Calculated properties

Formula & Symmetry & Functional & Result \\
\hline
Sc4Pd3Cu & P4/mmm & DFT (r2SCAN) & V$_{zz}$ at the Cu nucleus 1.31 ×10²¹ V/m²; η$_{Q}$(Cu) 0.00; absolute value of eQV_zz/h at the copper nucleus 6.95 MHz; max. NQR freq. (Cu) 3.47 MHz \\
monoclinic ordered Rb$_{0.5}$K$_{0.5}$TlI$_{2}$ & P2/m & r2SCAN+rVV10 & V$_{zz}$ at the Rb nucleus -0.38 ×10²¹ V/m²; η$_{Q}$(Rb) 0.94; absolute value of eQV_zz/h at the rubidium nucleus 1.22 MHz; max. NQR freq. (Rb) 0.691 MHz; V$_{zz}$ at the K nucleus -0.194 ×10²¹ V/m²; η$_{Q}$(K) 0.66 \\
orthorhombic CH$_{10}$AlFN$_{2}$O$_{6}$P$_{2}$ & Cmcm & r2SCAN+rVV10 & V$_{zz}$ at the F nucleus 9.67 ×10²¹ V/m²; η$_{Q}$(F) 0.28 \\
monoclinic GaPd$_{3}$Mn & C2/c & DFT (r2SCAN) & V$_{zz}$ at the Mn nucleus -1.30 ×10²¹ V/m²; η$_{Q}$(Mn) 0.31; absolute value of eQV_zz/h at the manganese nucleus 10.3 MHz; max. NQR freq. (Mn) 3.05 MHz; V$_{zz}$ at the Ga nucleus -2.03 ×10²¹ V/m²; η$_{Q}$(Ga) 0.44 \\
tetragonal Al$_{2}$ZnCo$_{3}$ & P4/mmm & DFT (r2SCAN) & V$_{zz}$ at the Zn nucleus -0.20 ×10²¹ V/m²; η$_{Q}$(Zn) 0.00; absolute value of eQV_zz/h at the zinc nucleus 0.582 MHz; max. NQR freq. (Zn) 0.175 MHz; V$_{zz}$ at the Al nucleus -0.03 ×10²¹ V/m² \\
triclinic C$_{12}$H$_{10}$BrNO & P$\bar{1}$ & r2SCAN+rVV10 & V$_{zz}$ at the O nucleus -18.3 ×10²¹ V/m²; η$_{Q}$(O) 0.25; absolute value of eQV_zz/h at the oxygen nucleus 11.3 MHz; max. NQR freq. (O) 3.36 MHz; V$_{zz}$ at the N nucleus -7.67 ×10²¹ V/m²; η$_{Q}$(N) 0.16 \\
monoclinic RuKRb$_{2}$O$_{4}$ & C2 & DFT (r2SCAN) & V$_{zz}$ at the K nucleus -3.81 ×10²¹ V/m²; η$_{Q}$(K) 0.78; absolute value of eQV_zz/h at the potassium nucleus 5.55 MHz; max. NQR freq. (K) 3.05 MHz; V$_{zz}$ at the Ru nucleus 1.99 ×10²¹ V/m²; η$_{Q}$(Ru) 0.94 \\
monoclinic Sn$_{4}$Zr$_{3}$Sc$_{2}$ & P2$_{1}$/c & DFT (r2SCAN) & V$_{zz}$ at the Sc nucleus 1.36 ×10²¹ V/m²; η$_{Q}$(Sc) 0.80; absolute value of eQV_zz/h at the scandium nucleus 7.26 MHz; max. NQR freq. (Sc) 1.45 MHz \\
cubic AuLuBa$_{2}$O$_{6}$ & Fm$\bar{3}$m & DFT (r2SCAN) & V$_{zz}$ at the Ba nucleus 0.00 ×10²¹ V/m²; V$_{zz}$ at the Lu nucleus 0.00 ×10²¹ V/m²; V$_{zz}$ at the Au nucleus 0.00 ×10²¹ V/m²; V$_{zz}$ at the O nucleus 15.5 ×10²¹ V/m²; η$_{Q}$(O) 0.00; absolute value of eQV_zz/h at the oxygen nucleus 9.60 MHz \\
trigonal Tl$_{3}$ScAs$_{2}$O$_{8}$ & P$\bar{3}$m1 & DFT (r2SCAN) & V$_{zz}$ at the Sc nucleus 1.13 ×10²¹ V/m²; η$_{Q}$(Sc) 0.00; absolute value of eQV_zz/h at the scandium nucleus 6.00 MHz; max. NQR freq. (Sc) 1.29 MHz; V$_{zz}$ at the As nucleus -5.45 ×10²¹ V/m²; η$_{Q}$(As) 0.00 \\
Re3Te4Br & P-1 & r2SCAN+rVV10 & V$_{zz}$ at the Br nucleus 39.8 ×10²¹ V/m²; η$_{Q}$(Br) 0.02; absolute value of eQV_zz/h at the bromine nucleus 297 MHz; max. NQR freq. (Br) 149 MHz \\
monoclinic C$_{4}$H$_{10}$BrNO & P2$_{1}$/c & r2SCAN+rVV10 & V$_{zz}$ at the O nucleus -19.1 ×10²¹ V/m²; η$_{Q}$(O) 0.84; absolute value of eQV_zz/h at the oxygen nucleus 11.8 MHz; max. NQR freq. (O) 3.20 MHz; V$_{zz}$ at the N nucleus -1.98 ×10²¹ V/m²; η$_{Q}$(N) 0.92 \\
orthorhombic ScSI & Pmmn & r2SCAN+rVV10 & V$_{zz}$ at the Sc nucleus 0.37 ×10²¹ V/m²; η$_{Q}$(Sc) 0.29; absolute value of eQV_zz/h at the scandium nucleus 1.94 MHz; max. NQR freq. (Sc) 0.413 MHz; V$_{zz}$ at the S nucleus 0.70 ×10²¹ V/m²; η$_{Q}$(S) 0.98 \\
trigonal HfZnTeO$_{6}$ & P$\bar{3}$1c & DFT (r2SCAN) & V$_{zz}$ at the Zn nucleus 0.78 ×10²¹ V/m²; η$_{Q}$(Zn) 0.00; absolute value of eQV_zz/h at the zinc nucleus 2.31 MHz; max. NQR freq. (Zn) 0.694 MHz; V$_{zz}$ at the Hf nucleus 24.9 ×10²¹ V/m²; η$_{Q}$(Hf) 0.00 \\
tetragonal AgBa$_{2}$O$_{2}$F$_{2}$ & I4/mmm & DFT (r2SCAN) & V$_{zz}$ at the Ag nucleus 11.3 ×10²¹ V/m²; η$_{Q}$(Ag) 0.00; V$_{zz}$ at the Ba nucleus -5.07 ×10²¹ V/m²; η$_{Q}$(Ba) 0.00; absolute value of eQV_zz/h at the barium nucleus 29.0 MHz; max. NQR freq. (Ba) 14.5 MHz \\
orthorhombic AgCeBaSe$_{2}$S & Cmcm & r2SCAN+rVV10 & V$_{zz}$ at the Ag nucleus -1.91 ×10²¹ V/m²; η$_{Q}$(Ag) 0.51; V$_{zz}$ at the Ba nucleus -1.35 ×10²¹ V/m²; η$_{Q}$(Ba) 0.40; absolute value of eQV_zz/h at the barium nucleus 7.70 MHz; max. NQR freq. (Ba) 3.95 MHz \\